Q: What does SevenNet-0 (machine-learned potential) give for YAg in Cmcm, no. 63?
A: The unit cell volume is 198.5 Å³ and the number of atoms in the cell is 8.

Q: What does r2SCANh give for KNa2GaO3 in Pnma, no. 62?
A: The unit cell volume is 401.0 Å³ and the number of formula units Z is 4.

Task: estimate the PBE+D3(BJ) result for SiS2 (silicon disulfide) in P63/mmc, no. 194.
Answer: unit cell volume (Z = 2) 104.6 Å³

Q: What does r2SCAN meta-GGA give for TaV4Mo in Cmmm?
A: The cell volume (Z = 2) is 174.2 Å³.

Task: estimate the r2SCAN meta-GGA result for Sc2RhIn in Fm-3m, no. 225.
Answer: cell volume V 309.6 Å³ and number of formula units Z 4

Task: estimate the r2SCAN meta-GGA result for Ta9Re2Ni2C7 in I4/mmm, no. 139.
Answer: cell volume 485.2 Å³ and number of formula units Z 2

Task: estimate the rigid-ion Morse (force field) result for columbite titanium dioxide.
Answer: unit cell volume (Z = 4) 124.9 Å³

Task: estimate the r2SCAN meta-GGA result for Ti2MoN4 in Pnnm, no. 58.
Answer: cell volume V 292.9 Å³, number of atoms in the cell 28 and volume per atom 10.46 Å³